Computed values

Within r2SCAN+rVV10, Nb3SeBr7 (P3m1) is found to have a vibrational entropy (50 K) of 46 J/(mol K), a vibrational entropy (100 K) of 140 J/(mol K), a vibrational entropy (200 K) of 289 J/(mol K), a vibrational entropy (298 K) of 389 J/(mol K), a vibrational entropy (600 K) of 575 J/(mol K) and a vibrational entropy (1000 K) of 715 J/(mol K).
Within r2SCAN, Ag4HfY (P4/mmm) is found to have an energy above hull of 66 meV/atom, a cohesive energy of 3.81 eV/atom, a states at Fermi level of 0.30 per eV per atom, an unenhanced Sommerfeld coefficient of 4.26 mJ/(mol K²), a density of 9.81 g/cm³ and a formation energy with spin-orbit coupling of -0.147 eV/atom.
Within r2SCAN, Cu23Lu6 (Fm-3m) is found to have an energy above hull of 24 meV/atom, a cohesive energy of 4.18 eV/atom, a states at Fermi level of 0.53 per eV per atom, an unenhanced Sommerfeld coefficient of 36.2 mJ/(mol K²) and a density of 9.91 g/cm³.
Within r2SCAN, Zn3Pd12V (P4/mmm) is found to have an energy above hull of 37 meV/atom, a cohesive energy of 3.96 eV/atom, a states at Fermi level of 0.93 per eV per atom, an unenhanced Sommerfeld coefficient of 35.0 mJ/(mol K²) and a density of 10.9 g/cm³.
Within PBEsol+DMFT, VAuAg2S4 (I-42m) is found to have an electronic heat capacity coefficient γ of 2.448 mJ/(mol K²).
Pt4Co (I4/mmm) was studied in PBEsol+DMFT, where its electronic heat capacity coefficient γ equals 59.60 mJ/(mol K²).
antiperovskite AlHo3C was studied in r2SCAN, where its energy above hull equals 0.0 meV/atom, its states at Fermi level equals 0.10 per eV per atom, its unenhanced Sommerfeld coefficient equals 1.20 mJ/(mol K²) and its density equals 7.82 g/cm³.
Within r2SCAN, LiC6 (P6/mmm) is found to have an energy above hull of 2 meV/atom, a cohesive energy of 6.78 eV/atom, a states at Fermi level of 0.16 per eV per atom, an unenhanced Sommerfeld coefficient of 2.59 mJ/(mol K²) and a density of 2.22 g/cm³. Measurements on it find a Sommerfeld coefficient of 3.003 mJ/(mol K²) (low-temperature specific heat).
Within r2SCAN, Sc4Ir5Ga (P4/mmm) is found to have an energy above hull of 28 meV/atom, a cohesive energy of 6.45 eV/atom, a states at Fermi level of 0.20 per eV per atom, an unenhanced Sommerfeld coefficient of 4.7 mJ/(mol K²), a density of 12.57 g/cm³ and a formation energy with spin-orbit coupling of -0.974 eV/atom.
Within PBEsol, Ti2NbN3 (I4/mmm) is found to have a lowest optical phonon at the zone centre (negative if imaginary) of 166.1 cm⁻¹, a mean linear thermal expansion coefficient at 300 K of 7.163 10⁻⁶/K, a mean Grüneisen parameter at 300 K of 2.036, a heat capacity at constant pressure at 300 K of 117.00 J/(mol K) and an entropy at 298.15 K of 109.80 J/(mol K).
Within r2SCAN+rVV10, Y3Se4 (C2/m) is found to have an energy above hull of 58 meV/atom, a cohesive energy of 5.53 eV/atom, a states at Fermi level of 0.33 per eV per atom, an unenhanced Sommerfeld coefficient of 5.53 mJ/(mol K²) and a density of 5.01 g/cm³.
Al3Co (Pnma) was studied in r2SCAN, where its energy above hull equals 16 meV/atom, its cohesive energy equals 4.23 eV/atom, its states at Fermi level equals 0.24 per eV per atom, its unenhanced Sommerfeld coefficient equals 2.24 mJ/(mol K²) and its density equals 4.14 g/cm³.
Ga2Rh2Sr (P4/nmm) was studied in r2SCAN, where its energy above hull equals 39 meV/atom, its cohesive energy equals 4.40 eV/atom, its states at Fermi level equals 0.38 per eV per atom, its unenhanced Sommerfeld coefficient equals 4.45 mJ/(mol K²) and its density equals 7.57 g/cm³.
Zn4LaCa3 (P4/mmm) was studied in r2SCAN, where its energy above hull equals 14 meV/atom, its cohesive energy equals 2.28 eV/atom, its states at Fermi level equals 0.52 per eV per atom, its unenhanced Sommerfeld coefficient equals 9.68 mJ/(mol K²) and its density equals 4.33 g/cm³.
WNiCu2 (P-3) was studied in a learned potential, harmonic, on a structure that the potential relaxed and DFT didn't, where its ratio of the lowest phonon gap's upper edge to its lower (1 if there is no gap) by a learned potential equals 1.16, its zero-point energy by a learned potential equals 32.3 meV per atom and its vibrational entropy at 298 K by a learned potential equals 126.0 J/(mol K).
PtNb5Ta2 (I4/mmm) was studied in r2SCAN, where its energy above hull equals 34 meV/atom, its cohesive energy equals 6.94 eV/atom, its states at Fermi level equals 0.69 per eV per atom, its unenhanced Sommerfeld coefficient equals 13.04 mJ/(mol K²), its density equals 12.09 g/cm³ and its formation energy with spin-orbit coupling equals -0.226 eV/atom.